Simulation summary

monoclinic Ag2Cs2GeS4 in #13 by r2SCAN → magnetic moment 0.00 μB/formula unit
In(SH)S in Pmn21 by r2SCAN → magnetic moment 0.00 μB/formula unit
MnCo4Ni3 in P-4m2 by RPBE (remark: another spin order may be lower) → magnetic moment 11.12 μB/formula unit
Li2TaNbO6 in R3 by r2SCAN → magnetic moment 0.00 μB/formula unit
rhombohedral AuCN in #160 by r2SCAN → magnetic moment 0.00 μB/formula unit
In2Ge2S3 in P2221 by r2SCAN+rVV10 → magnetic moment 0.00 μB/formula unit
tetragonal ZrLiSiAs in #129 by r2SCAN → magnetic moment 0.00 μB/formula unit
stillwellite-type PrGeBO5 in P31 by r2SCAN+rVV10 (remark: 4f moments left out) → magnetic moment 0.00 μB/formula unit
monoclinic BiSc6Te5 (bismuth scandium telluride) in #12 by r2SCAN+rVV10 → magnetic moment 0.00 μB/formula unit
triclinic Rh8CoSr7Te8O48 in #1 by r2SCAN (remark: the magnetic order is undecided) → magnetic moment 11.00 μB/formula unit
orthorhombic AuPd2FeGe2 (gold palladium iron germanide) in #62 by PBE → magnetic moment 0.00 μB/formula unit
Ti5Mn4 in P-3m1 by r2SCAN (remark: the magnetic order is undecided) → magnetic moment 3.3 μB/formula unit
CuZrF6 in C2/m by r2SCAN → magnetic moment 0.00 μB/formula unit
trigonal Mg2B (magnesium boride) in #164 by PBEsol → magnetic moment 0.00 μB/formula unit
Zr3Al2N in P4132 by r2SCAN → magnetic moment 0.55 μB/formula unit
In4Te3 in R-3m by vdW-DF-cx → magnetic moment 0.00 μB/formula unit
trigonal Yb-Gd-In compound Yb2GdIn3 in #164 by LDA (remark: another spin order may be lower) → magnetic moment 7.14 μB/formula unit
triclinic Ti3RuGa2Ge3 (titanium ruthenium gallium germanide) in #1 by r2SCAN → magnetic moment 0.00 μB/formula unit
tetragonal Co-Pt-Cu compound CoPt2Cu in #123 by r2SCAN (remark: other calculations of this phase find no net moment) → magnetic moment 2.60 μB/formula unit
GaCrO3 in C2/c by r2SCAN → magnetic moment 0.00 μB/formula unit
monoclinic VNH3O2F in #7 by r2SCAN+D4 → magnetic moment 0.00 μB/formula unit
tetragonal TbFe2C2 (terbium iron carbide) in #139 by r2SCAN (remark: 4f moments left out) → magnetic moment 0.00 μB/formula unit
orthorhombic Mn-Co-Bi compound Mn4Co2Bi in #63 by r2SCAN → magnetic moment 0.00 μB/formula unit
orthorhombic YOBr in #63 by r2SCAN+D3 → magnetic moment 0.00 μB/formula unit